Compound, Space group, Method, Remark, Result
tetragonal Rb2SbBr5, #107, r²SCAN+rVV10, -, net magnetic moment 0.00 μB/formula unit
SrMnSb2, P4/nmm, SCAN+rVV10, -, total spin moment 0.00 μB/formula unit
orthorhombic Fe2GeO5, #63, DFT-PBEsol, other calculations of this phase find no net moment, total magnetic moment per formula unit 7.80 μB
cubic Mg4B6O13, #217, DFT-r2SCAN, -, magnetic moment per formula unit 0.00 μB
cubic ZrRhP, #216, DFT-r2SCAN, -, magnetic moment 0.00 μB/formula unit
orthorhombic FeAlGe, #62, TPSS, another spin order may be lower, magnetic moment per formula unit 1.00 μB
monoclinic Sc4As2S3, #11, r²SCAN+rVV10, -, total spin moment per formula unit 0.00 μB
hexagonal RbScO2, #194, DFT-r2SCAN, -, magnetic moment 0.00 μB per formula unit
cubic Bi2Ge2O7, #227, DFT-r2SCAN, -, total magnetic moment 0.00 μB per formula unit
Ni2Mo3O8, P63mc, BLYP, in its own antiferromagnetic order, total magnetic moment 0.00 μB per formula unit
Mg3Zr4N7, I4/mmm, r²SCAN+rVV10, -, net magnetic moment 0.00 μB per formula unit
monoclinic Ba4Co2Sc2O11, #8, r²SCAN+U, -, total spin moment per formula unit 0.00 μB
hexagonal CsY2Te3, #194, r²SCAN+rVV10, -, magnetic moment 0.00 μB per formula unit
cubic UO2, #225, r²SCAN+U, in its own antiferromagnetic order, net magnetic moment 0.00 μB/formula unit
rhombohedral Bi2GeTeSe3, #160, r²SCAN+rVV10, -, total magnetic moment 0.00 μB per formula unit
monoclinic MgMnFe4O8, #12, r²SCAN+U, -, total magnetic moment 5.00 μB per formula unit